Simulation summary

Compound	Symmetry	Method	Highest longitudinal piezoelectric constant e [C/m²]	Highest longitudinal piezoelectric charge constant d [pC/N]	max. piezo charge constant d (shear mode) [pC/N]	Magnitude of the hydrostatic piezoelectric coefficient d$_h$ [pC/N]	Longitudinal piezoelectric g constant maximised over direction [mV m/N]	Maximum k_t² [%]
Y$_3$WO$_7$	C222$_1$, #20	r2SCAN+U and HSE06	0.02	0.1	0.8	0.0	0.2	0.0